Calculated properties

formula & symmetry & system & functional & remark & result \\
\hline
MgLa2GeO6 & C2/m & - & MS1 & doubtful & hole mass (harmonic mean over directions) 1.530 m_e \\
Ir2VO7 & P2/c & - & r²SCAN+rVV10 & - & net moment 0.00 μB/atom \\
C14H14Cl2N2OZn & P-1 & - & r²SCAN+D3(BJ) & doubtful & mean electron mass 5.27 m_e \\
SrGaH5 & Pnma & at 300 K & DFT (r2SCAN) & - & lattice thermal conductivity within one 100 nm grain (a) 1.3 W/(m K); lattice thermal conductivity within one 100 nm grain (c) 1.3 W/(m K) \\